r²SCAN gives Hf3Zr4TaN8 (space group R-3m) a mean atoms-in-molecules (AIM) basin volume for Hf of 10.8 Å3, a mean atoms-in-molecules (AIM) basin volume for Zr of 11.7 Å3, a mean atoms-in-molecules (AIM) basin volume for Ta of 11.6 Å3 and a mean atoms-in-molecules (AIM) basin volume for N of 12.1 Å3.
r²SCAN predicts that tetragonal Al4Au2LaSi (space group P4/nmm, No. 129) has a mean atoms-in-molecules (AIM) basin volume for La of 21.9 Å3, a mean atoms-in-molecules (AIM) basin volume for Au of 35.2 Å3, a mean atoms-in-molecules (AIM) basin volume for Al of 8.3 Å3 and a mean atoms-in-molecules (AIM) basin volume for Si of 27.8 Å3.
r2SCAN+rVV10 predicts that C19H14O2 (space group P-1) has a mean atoms-in-molecules (AIM) basin volume for C of 10.6 Å3, a mean atoms-in-molecules (AIM) basin volume for H of 6.2 Å3 and a mean atoms-in-molecules (AIM) basin volume for O of 14.7 Å3.
r²SCAN gives Ca3Ru4Ga4 (space group I-43m) a mean atoms-in-molecules (AIM) basin volume for Ca of 14.9 Å3, a mean atoms-in-molecules (AIM) basin volume for Ru of 21.9 Å3 and a mean atoms-in-molecules (AIM) basin volume for Ga of 22.3 Å3.
r2SCAN+rVV10 predicts that tetragonal BiSr8Sb5 (space group I-4, No. 82) has a mean atoms-in-molecules (AIM) basin volume for Sr of 21.5 Å3, a mean atoms-in-molecules (AIM) basin volume for Bi of 55.0 Å3 and a mean atoms-in-molecules (AIM) basin volume for Sb of 53.7 Å3.
r2SCAN+rVV10 predicts that Rb2LiNp2S6 (space group C2/m) has a mean atoms-in-molecules (AIM) basin volume for Rb of 28.3 Å3, a mean atoms-in-molecules (AIM) basin volume for Li of 4.2 Å3, a mean atoms-in-molecules (AIM) basin volume for Np of 18.6 Å3 and a mean atoms-in-molecules (AIM) basin volume for S of 33.5 Å3.
r²SCAN gives triclinic MoSr3O6 (space group P1, No. 1) a mean atoms-in-molecules (AIM) basin volume for Sr of 16.3 Å3, a mean atoms-in-molecules (AIM) basin volume for Mo of 8.4 Å3 and a mean atoms-in-molecules (AIM) basin volume for O of 14.2 Å3.
r²SCAN gives triclinic Ge12Si17P3 (space group P1, No. 1) a mean atoms-in-molecules (AIM) basin volume for Ge of 22.3 Å3, a mean atoms-in-molecules (AIM) basin volume for Si of 19.0 Å3 and a mean atoms-in-molecules (AIM) basin volume for P of 26.2 Å3.
r²SCAN predicts that rhombohedral Zn2Au2Mg2Sc (space group R-3m, No. 166) has a mean atoms-in-molecules (AIM) basin volume for Sc of 11.4 Å3, a mean atoms-in-molecules (AIM) basin volume for Mg of 7.0 Å3, a mean atoms-in-molecules (AIM) basin volume for Au of 33.5 Å3 and a mean atoms-in-molecules (AIM) basin volume for Zn of 17.2 Å3.
r²SCAN gives monoclinic CdSbS2Br (space group C2/m, No. 12) a mean atoms-in-molecules (AIM) basin volume for Cd of 17.0 Å3, a mean atoms-in-molecules (AIM) basin volume for Sb of 22.7 Å3, a mean atoms-in-molecules (AIM) basin volume for S of 26.2 Å3 and a mean atoms-in-molecules (AIM) basin volume for Br of 34.4 Å3.
r²SCAN gives monoclinic Ca3Si2N2 (space group P21/m, No. 11) a mean atoms-in-molecules (AIM) basin volume for Ca of 13.7 Å3, a mean atoms-in-molecules (AIM) basin volume for Si of 25.3 Å3 and a mean atoms-in-molecules (AIM) basin volume for N of 18.9 Å3.
r²SCAN gives Rh4PdAl5 (space group P4/mmm) a mean atoms-in-molecules (AIM) basin volume for Rh of 21.6 Å3, a mean atoms-in-molecules (AIM) basin volume for Pd of 21.1 Å3 and a mean atoms-in-molecules (AIM) basin volume for Al of 5.3 Å3.
r²SCAN predicts that tetragonal Au2La (space group I41/amd, No. 141) has a mean atoms-in-molecules (AIM) basin volume for La of 22.3 Å3 and a mean atoms-in-molecules (AIM) basin volume for Au of 26.8 Å3.
r2SCAN+rVV10 gives orthorhombic HgCuSI (space group Pna21, No. 33) a mean atoms-in-molecules (AIM) basin volume for Cu of 14.8 Å3, a mean atoms-in-molecules (AIM) basin volume for Hg of 25.6 Å3, a mean atoms-in-molecules (AIM) basin volume for S of 22.8 Å3 and a mean atoms-in-molecules (AIM) basin volume for I of 40.0 Å3.
r2SCAN+rVV10 gives monoclinic ZnCu2Te3 (space group Cc, No. 9) a mean atoms-in-molecules (AIM) basin volume for Cu of 16.3 Å3, a mean atoms-in-molecules (AIM) basin volume for Zn of 16.7 Å3 and a mean atoms-in-molecules (AIM) basin volume for Te of 34.8 Å3.
r²SCAN gives cubic InCo4Mg (space group F-43m, No. 216) a mean atoms-in-molecules (AIM) basin volume for Mg of 5.5 Å3, a mean atoms-in-molecules (AIM) basin volume for Co of 14.5 Å3 and a mean atoms-in-molecules (AIM) basin volume for In of 18.6 Å3.
r²SCAN predicts that tetragonal MoZr2Si2 (space group P4/mbm, No. 127) has a mean atoms-in-molecules (AIM) basin volume for Zr of 13.9 Å3, a mean atoms-in-molecules (AIM) basin volume for Mo of 20.2 Å3 and a mean atoms-in-molecules (AIM) basin volume for Si of 18.7 Å3.
r2SCAN+rVV10 gives monoclinic C5H9BCl3CuNO3 (space group Cc, No. 9) a mean atoms-in-molecules (AIM) basin volume for Cl of 28.9 Å3.
r2SCAN+U gives trigonal CrGdTeO6 (space group P-31c, No. 163) a mean atoms-in-molecules (AIM) basin volume for Gd of 15.0 Å3, a mean atoms-in-molecules (AIM) basin volume for Cr of 7.7 Å3, a mean atoms-in-molecules (AIM) basin volume for Te of 8.4 Å3 and a mean atoms-in-molecules (AIM) basin volume for O of 13.7 Å3.
r²SCAN gives tetragonal Rh2Ti2La (space group I4/mmm, No. 139) a mean atoms-in-molecules (AIM) basin volume for La of 22.7 Å3, a mean atoms-in-molecules (AIM) basin volume for Ti of 11.6 Å3 and a mean atoms-in-molecules (AIM) basin volume for Rh of 26.9 Å3.
r²SCAN gives tetragonal MnTaHf (space group I4mm, No. 107) a mean atoms-in-molecules (AIM) basin volume for Hf of 15.2 Å3, a mean atoms-in-molecules (AIM) basin volume for Ta of 18.6 Å3 and a mean atoms-in-molecules (AIM) basin volume for Mn of 15.7 Å3.
r²SCAN gives Gd3Ni19B10 (space group C2/m) a mean atoms-in-molecules (AIM) basin volume for Gd of 14.8 Å3, a mean atoms-in-molecules (AIM) basin volume for Ni of 10.7 Å3 and a mean atoms-in-molecules (AIM) basin volume for B of 7.9 Å3.
r²SCAN gives V2FeCo (space group P4/mmm) a mean atoms-in-molecules (AIM) basin volume for V of 10.2 Å3, a mean atoms-in-molecules (AIM) basin volume for Fe of 14.1 Å3 and a mean atoms-in-molecules (AIM) basin volume for Co of 14.0 Å3.
r²SCAN gives NH6AsO4 (space group I-42d) a mean atoms-in-molecules (AIM) basin volume for N of 14.5 Å3, a mean atoms-in-molecules (AIM) basin volume for H of 2.3 Å3, a mean atoms-in-molecules (AIM) basin volume for As of 8.2 Å3 and a mean atoms-in-molecules (AIM) basin volume for O of 17.8 Å3.
r²SCAN gives tetragonal SnWTi2 (space group P4/mmm, No. 123) a mean atoms-in-molecules (AIM) basin volume for Ti of 10.9 Å3, a mean atoms-in-molecules (AIM) basin volume for W of 22.9 Å3 and a mean atoms-in-molecules (AIM) basin volume for Sn of 24.2 Å3.
r²SCAN predicts that K2PdCl4F2 (space group I4/mmm) has a mean atoms-in-molecules (AIM) basin volume for K of 21.2 Å3, a mean atoms-in-molecules (AIM) basin volume for Pd of 11.7 Å3, a mean atoms-in-molecules (AIM) basin volume for Cl of 29.3 Å3 and a mean atoms-in-molecules (AIM) basin volume for F of 17.7 Å3.
r²SCAN gives triclinic Ga2Au13 (space group P-1, No. 2) a mean atoms-in-molecules (AIM) basin volume for Au of 18.9 Å3 and a mean atoms-in-molecules (AIM) basin volume for Ga of 12.0 Å3.
r²SCAN predicts that monoclinic CsMnSe2O8 (space group C2/m, No. 12) has a mean atoms-in-molecules (AIM) basin volume for Cs of 36.8 Å3, a mean atoms-in-molecules (AIM) basin volume for Mn of 7.8 Å3, a mean atoms-in-molecules (AIM) basin volume for Se of 8.5 Å3 and a mean atoms-in-molecules (AIM) basin volume for O of 16.3 Å3.
r²SCAN gives monoclinic Ga4Ca3Ge4 (space group C2/m, No. 12) a mean atoms-in-molecules (AIM) basin volume for Ca of 15.0 Å3, a mean atoms-in-molecules (AIM) basin volume for Ga of 22.0 Å3 and a mean atoms-in-molecules (AIM) basin volume for Ge of 26.9 Å3.
r2SCAN+U predicts that monoclinic Mn3O2F4 (space group C2, No. 5) has a mean atoms-in-molecules (AIM) basin volume for Mn of 8.7 Å3, a mean atoms-in-molecules (AIM) basin volume for O of 13.7 Å3 and a mean atoms-in-molecules (AIM) basin volume for F of 13.1 Å3.
r2SCAN+rVV10 predicts that triclinic Nb2LiPo4OCl10 (space group P1, No. 1) has a mean atoms-in-molecules (AIM) basin volume for Li of 3.5 Å3, a mean atoms-in-molecules (AIM) basin volume for Nb of 10.9 Å3, a mean atoms-in-molecules (AIM) basin volume for Po of 38.6 Å3, a mean atoms-in-molecules (AIM) basin volume for O of 14.1 Å3 and a mean atoms-in-molecules (AIM) basin volume for Cl of 30.2 Å3.
r2SCAN+rVV10 predicts that trigonal DyBaRbBr6 (space group P-31c, No. 163) has a mean atoms-in-molecules (AIM) basin volume for Rb of 29.6 Å3, a mean atoms-in-molecules (AIM) basin volume for Ba of 29.0 Å3, a mean atoms-in-molecules (AIM) basin volume for Dy of 15.9 Å3 and a mean atoms-in-molecules (AIM) basin volume for Br of 44.8 Å3.